DFT results

1. CuCrTe$_2$ [No. 8]: PBEsol (remark: not the ground state) unit-cell volume 180.6 Å³, number of atoms in the cell 8, volume per atom 22.57 Å³
2. MoP [No. 187]: MACE-MPA-0 (machine-learned potential) volume of the conventional unit cell (Z = 1) 28.38 Å³
3. MgZn$_2$S$_3$ [No. 44]: AM05 unit cell volume 245.8 Å³, number of formula units Z 2
4. ordered Nb$_{0.5}$Ta$_{0.5}$Al [No. 65]: PET-OMAD-S (machine-learned potential) volume of the unit cell (8 atoms) 130.9 Å³
5. Ca$_5$Bi$_6$NiO$_{12}$Cl$_6$ [No. 38]: r2SCAN unit cell volume (Z = 2) 1109 Å³
6. CuCd$_2$GaS$_4$ [No. 121]: r2SCAN unit cell volume 349.8 Å³, number of formula units Z 2, volume per atom 21.86 Å³
7. Mg$_3$IrPt$_2$Bi$_3$ [No. 156]: r²SCAN+rVV10 volume of the unit cell (Z = 1) 198.4 Å³
8. Ti$_4$C$_3$Si [No. 25]: HSE06 cell volume V 97.67 Å³, number of formula units Z 1
9. B1 ZrC: PBEsol volume of the unit cell 101.9 Å³, number of formula units Z 4, volume per atom 12.74 Å³
10. MgBeGe$_2$As$_2$P$_2$ [No. 5]: optPBE-vdW unit cell volume 346.5 Å³, number of formula units Z 2
11. Ba(OH)$_2$·H$_2$O [No. 26]: r²SCAN+rVV10 cell volume (Z = 2) 165.9 Å³, volume per atom 10.37 Å³
12. Cs$_2$CdTe$_2$ [No. 72]: r2SCAN unit-cell volume 930.1 Å³, number of formula units Z 4, volume per atom 46.50 Å³
13. BaSbO2Cl [Cmcm]: r2SCAN volume of the conventional unit cell 421.4 Å³, number of atoms in the cell 20
14. Y4CuZn [P4/mmm]: r²SCAN+D3(BJ)+SOC unit cell volume 152.4 Å³, number of formula units Z 1
15. Ge-IV: PET-OMAD-S (machine-learned potential) volume of the conventional unit cell (16 atoms) 333.7 Å³, volume per atom 20.86 Å³
16. Ba$_2$SiSe$_2$S$_2$ [No. 11]: r²SCAN+rVV10 cell volume 397.3 Å³, number of formula units Z 2
17. ordered MgS$_{0.5}$Se$_{0.5}$ [No. 8]: PBEsol unit cell volume 582.3 Å³, number of atoms in the cell 24
18. La$_2$NiCu [No. 38]: MACE-MPA-0 (machine-learned potential) unit cell volume (8 atoms) 192.7 Å³
19. Rb$_2$PdH$_2$ [No. 43]: r2SCAN cell volume V (Z = 8) 1095 Å³, volume per atom 27.38 Å³
20. AgSbS$_2$ [No. 62]: PET-OMat-S (machine-learned potential) unit cell volume (16 atoms) 394.0 Å³
21. Hg$_3$PbTe$_4$ [No. 215]: WC volume of the conventional unit cell 293.0 Å³, number of atoms in the cell 8
22. CdAsP [No. 24]: r²SCAN+rVV10 cell volume (12 atoms) 280.2 Å³
23. Na$_2$Ta$_7$Nb$_2$C$_9$ [No. 139]: r2SCAN volume of the unit cell (Z = 2) 519.2 Å³, volume per atom 12.98 Å³
24. La$_2$PtPdAsP [No. 8]: r2SCAN unit-cell volume 523.9 Å³, number of formula units Z 4, volume per atom 21.83 Å³
25. PbZn$_3$Se$_3$Te [No. 25]: LDA cell volume V (8 atoms) 211.6 Å³
26. MgCd$_2$Zn$_3$O$_6$ [No. 8]: r2SCAN unit cell volume (Z = 2) 317.8 Å³, volume per atom 13.24 Å³
27. Li$_3$As [No. 225]: rMS-RPBEl cell volume V 235.5 Å³, number of atoms in the cell 16, volume per atom 14.72 Å³
28. MgTa$_2$C [No. 194]: PBEsol unit cell volume (Z = 2) 123.4 Å³
29. Fe5Ni4 [I4/mmm]: r2SCAN volume of the conventional unit cell 203.0 Å³, number of atoms in the cell 18
30. LaNi$_2$P$_2$ [No. 139]: r2SCAN unit cell volume 154.5 Å³, number of formula units Z 2
31. Sc$_3$In$_3$SnSe$_8$ [No. 166]: BEEF-vdW volume of the unit cell (hexagonal axes) 1273 Å³, number of formula units Z 3
32. Li$_2$CaGeSe$_4$ [No. 121]: PET-OMat-S (machine-learned potential) cell volume V 376.3 Å³, number of formula units Z 2